Simulation summary

Q: What does r²SCAN give for SrCaAl2Si2O8F2 (C2) (-0.75% biaxial strain in the (010) plane)?
A: The lowest optical phonon at the zone centre (negative if imaginary) is 72.23 cm⁻¹, the mean electronic relative permittivity is 2.796 and the long-wavelength refractive index (mean over directions) is 1.672.